Calculated properties

| Crystal | Space group | Case | Theory | Result |
|---|---|---|---|---|
| CoSnS | P2$_1$/c, #14 | temp. 300 K | DFT-r2SCAN | phononic part of the thermal conductivity 12 W m-1 K-1; κ$_L$ (isotopically pure) 12 W m-1 K-1; κ$_{lat}$ (grain size 100 nm) 5.2 W m-1 K-1; lattice contribution to the thermal diffusivity 5.4 mm²/s; volumetric heat capacity at constant volume 2.25 MJ/(m³ K); heat-capacity-weighted anharmonic phonon linewidth as a percentage of frequency 0.78 |
| Ca$_2$InAlS$_5$ | Cmc2$_1$, #36 | - | r2SCAN with spin–orbit coupling | magnitude of the valence-band spin splitting 5 meV; energy separation of the spin-split conduction bands 1 meV |